First-principles data

C₁₀H₉N₃O₂ in P2₁ / r2SCAN+rVV10 / energy above hull 220 meV/atom / cohesive energy 5.10 eV/atom / density 1.51 g/cm³